First-principles data

AuCdAlTe₃ (space group Cm) was studied in PET-MAD-S 1.6 (machine-learned potential), where its unit cell volume (12 atoms) equals 380.8 Å³.
Within r²SCAN, ScHf3ZrC2N3 (space group Cmmm) is found to have a cell volume V of 480.0 Å³ and a number of formula units Z of 4.
Zr2Co2Ag (space group C2/m) was studied in GGA-PBEsol, where its unit cell volume equals 159.6 Å³ and its number of atoms in the cell equals 10.
Within BEEF-vdW, Pd₃CuO (space group Pm3̄m) is found to have a conventional cell volume of 73.76 Å³, a number of formula units Z of 1 and a volume per atom of 14.75 Å³.